Simulation summary

GGA-PBEsol predicts that Ti6AlSb [Pm-3] has a bulk elastic modulus of 124 GPa.